Within r2SCAN, Y2Zn15Ga2 in R-3m is found to have a field gradient Vzz (Y) of 0.91 ×10²¹ V/m², a field gradient's asymmetry (Y) of 0.00, a field gradient Vzz (Ga) of -6.95 ×10²¹ V/m², a field gradient's asymmetry (Ga) of 0.00, a quadrupole coupling size (Ga) of 28.7 MHz and a highest NQR line (Ga) of 14.4 MHz.
Within r2SCAN, ThRu₃Si₂ in P6/mmm is found to have a field gradient Vzz (Th) of 44.6 ×10²¹ V/m², a field gradient's asymmetry (Th) of 0.00, a quadrupole coupling size (Th) of 3351 MHz, a highest NQR line (Th) of 1005 MHz, a field gradient Vzz (Ru) of 7.95 ×10²¹ V/m² and a field gradient's asymmetry (Ru) of 0.14.
Sc₂SbP in R3̄m was studied in r2SCAN, where its field gradient Vzz (Sc) equals -0.01 ×10²¹ V/m², its field gradient Vzz (Sb) equals -4.14 ×10²¹ V/m², its field gradient's asymmetry (Sb) equals 0.00, its quadrupole coupling size (Sb) equals 54.3 MHz, its highest NQR line (Sb) equals 16.3 MHz and its field gradient Vzz (P) equals -0.37 ×10²¹ V/m².
Within r2SCAN+U, BaInCr2O8 in P-3 is found to have a field gradient Vzz (Ba) of -8.27 ×10²¹ V/m², a field gradient's asymmetry (Ba) of 0.30, a quadrupole coupling size (Ba) of 47.2 MHz, a highest NQR line (Ba) of 24.0 MHz, a field gradient Vzz (In) of -5.51 ×10²¹ V/m² and a field gradient's asymmetry (In) of 0.27.
Within r2SCAN, RaGe₇P₁₂ in R3̄ is found to have a field gradient Vzz (Ra) of -8.02 ×10²¹ V/m² and a field gradient's asymmetry (Ra) of 0.00.
Pd₄B in I4₁/amd was studied in r2SCAN, where its field gradient Vzz (Pd) equals 5.72 ×10²¹ V/m², its field gradient's asymmetry (Pd) equals 0.16, its quadrupole coupling size (Pd) equals 91.3 MHz, its highest NQR line (Pd) equals 27.2 MHz, its field gradient Vzz (B) equals 0.94 ×10²¹ V/m² and its field gradient's asymmetry (B) equals 0.00.
Within r2SCAN+U, monoclinic cerium tantalate is found to have a field gradient Vzz (Ta) of 10.2 ×10²¹ V/m², a field gradient's asymmetry (Ta) of 0.61, a quadrupole coupling size (Ta) of 782 MHz and a highest NQR line (Ta) of 161 MHz.
Sc₅Rh₄Pd in P4/mmm was studied in r2SCAN, where its field gradient Vzz (Pd) equals -0.42 ×10²¹ V/m², its field gradient's asymmetry (Pd) equals 0.00, its quadrupole coupling size (Pd) equals 6.65 MHz and its highest NQR line (Pd) equals 1.99 MHz.
Sc₃CoBi in P2₁/m was studied in r2SCAN, where its field gradient Vzz (Co) equals -6.43 ×10²¹ V/m², its field gradient's asymmetry (Co) equals 0.65, its quadrupole coupling size (Co) equals 65.3 MHz, its highest NQR line (Co) equals 13.4 MHz, its field gradient Vzz (Bi) equals 14.3 ×10²¹ V/m² and its field gradient's asymmetry (Bi) equals 1.
Ra₂LuBiO₆ in Fm3̄m was studied in r2SCAN, where its field gradient Vzz (Ra) equals 0.00 ×10²¹ V/m², its field gradient Vzz (Lu) equals 0.00 ×10²¹ V/m², its field gradient Vzz (Bi) equals 0.00 ×10²¹ V/m², its field gradient Vzz (O) equals 8.93 ×10²¹ V/m², its field gradient's asymmetry (O) equals 0.00 and its quadrupole coupling size (O) equals 5.53 MHz.
SrInSnBi in Pmmm was studied in r2SCAN+rVV10, where its field gradient Vzz (Sr) equals -0.68 ×10²¹ V/m², its field gradient's asymmetry (Sr) equals 0.22, its quadrupole coupling size (Sr) equals 5.02 MHz, its highest NQR line (Sr) equals 0.833 MHz, its field gradient Vzz (In) equals -6.68 ×10²¹ V/m² and its field gradient's asymmetry (In) equals 0.62.
YMg11Au in C2/m was studied in r2SCAN, where its field gradient Vzz (Y) equals 1.63 ×10²¹ V/m² and its field gradient's asymmetry (Y) equals 0.92.